Simulation summary

Q: What does r²SCAN give for YHf2P3 (P-3m1)?
A: The cell volume (Z = 1) is 115.6 Å³.

Task: estimate the HSE result for GeP2Pb (I-42d, tetragonal).
Answer: cell volume (16 atoms) 380.8 Å³

Task: estimate the r²SCAN result for CMg4N4 (P2/m, monoclinic).
Answer: volume of the conventional unit cell 131.3 Å³ and number of formula units Z 1

Q: What does MACE-MPA-0+D3(BJ) (machine-learned potential) give for HO2Sc (P6_3/mmc, hexagonal)?
A: The conventional cell volume (8 atoms) is 80.27 Å³.

Task: estimate the MACE-MPA-0 (machine-learned potential) result for Y5Bi4Sb (Immm).
Answer: cell volume 632.0 Å³ and number of formula units Z 2

Task: estimate the r²SCAN result for cesium tantalate (C2/m, monoclinic).
Answer: unit cell volume 711.2 Å³ and number of atoms in the cell 40

Q: What does GGA-PBEsol give for C2Ge2PbSi3 (Amm2, orthorhombic)?
A: The unit cell volume (16 atoms) is 272.6 Å³ and the volume per atom is 17.04 Å³.

Task: estimate the r²SCAN result for HfCoRhGa (F-43m).
Answer: cell volume (16 atoms) 233.8 Å³

Q: What does MACE-MPA-0 (machine-learned potential) give for BiBr6Cs2Li (Fm-3m, cubic)?
A: The conventional cell volume is 1469 Å³ and the number of formula units Z is 4.

Q: What does r²SCANh give for GaGeO3 (P-31m, trigonal)?
A: The volume of the unit cell (Z = 2) is 125.0 Å³ and the volume per atom is 12.50 Å³.

Q: What does GGA-PBEsol give for rubidium hexachloroplumbate (Fm-3m, cubic)?
A: The conventional cell volume is 1059 Å³ and the number of atoms in the cell is 36.

Q: What does r²SCAN-L give for Al3As2P (P3m1, trigonal)?
A: The unit cell volume is 131.6 Å³, the number of formula units Z is 1 and the volume per atom is 21.93 Å³.

Task: estimate the DFT-LDA result for Ag2MgS2Se2Si (C2, monoclinic).
Answer: cell volume V (16 atoms) 354.5 Å³ and volume per atom 22.15 Å³

Q: What does HSE give for copper tantalum nitride (Pna2_1, orthorhombic)?
A: The cell volume is 204.8 Å³ and the number of formula units Z is 4.

Task: estimate the PET-OMAD-S (machine-learned potential) result for Ba4F2O3 (C2/m, monoclinic).
Answer: unit cell volume 415.9 Å³ and number of formula units Z 2

Q: What does HSE give for indium antimonide (Pmna, orthorhombic)?
A: The conventional cell volume is 447.7 Å³ and the number of formula units Z is 8.